DFT results

Within r²SCAN+U, CrHfSnO6 (P-31c) is found to have a Curie temperature of 44 K, a mean field temperature of 59 K, a Curie Weiss temperature of 59 K, a magnon bandwidth of 29 meV, a spin wave stiffness of 59 meV Å² and an exchange stiffness of 0.47 pJ/m.